compound; theory; result
I41/amd Sn(100) on Pmn21 Te2SO7(110); r2SCAN+rVV10; "closest atomic contact across the interface 2.13 Å; interface dipole potential step ΔV -1.27 eV"
P-3m1 Sc2C(01-11) on I-42m Cu2HgGeS4(110); r2SCAN+rVV10; "closest atomic contact across the interface 1.98 Å; interface dipole potential step ΔV -1.95 eV"
GaN(100) (F-43m) with a Fe(100) (Im-3m) overlayer; r2SCAN+rVV10; "closest atomic contact across the interface 1.91 Å; interface dipole potential step ΔV -3.30 eV"
C(111) (Fd-3m) with a CaMg2As2(0001) (P-3m1) overlayer; r2SCAN+rVV10; closest atomic contact across the interface 2.06 Å
As2S3(010) (P21/c) with an YGa2(10-11) (P6/mmm) overlayer; r2SCAN+rVV10; "closest atomic contact across the interface 2.36 Å; interface dipole potential step ΔV -0.62 eV"
LaAlO3(0001) (R-3c) with a PdTe2(0001) (P-3m1) overlayer; r2SCAN+rVV10; "closest atomic contact across the interface 2.84 Å; interface dipole potential step ΔV 0.51 eV"
MgO(100) (Fm-3m) with an In(001) (I4/mmm) overlayer; r2SCAN+rVV10; "closest atomic contact across the interface 2.89 Å; interface dipole potential step ΔV 0.719 eV"
Fm-3m ScAs(100) on Fm-3m MgO(100); r2SCAN+rVV10; "closest atomic contact across the interface 2.11 Å; interface dipole potential step ΔV 1.03 eV"
Fm-3m NbN(100) on R-3m CaGa2As2(11-20); r2SCAN+rVV10; "closest atomic contact across the interface 2.62 Å; interface dipole potential step ΔV -0.542 eV"
P(010) (Cmce) with an Ir(110) (Fm-3m) overlayer; r2SCAN+rVV10; "closest atomic contact across the interface 2.20 Å; interface dipole potential step ΔV 0.79 eV"
ThOSe(001) (P4/nmm) with an Al(100) (Fm-3m) overlayer; r2SCAN+rVV10; "closest atomic contact across the interface 2.49 Å; interface dipole potential step ΔV -0.359 eV"
ZnIn2Se4(001) (I-4) with a NbN(10-12) (P-6m2) overlayer, fit 4; r2SCAN+rVV10; "closest atomic contact across the interface 2.55 Å; interface dipole potential step ΔV -0.518 eV"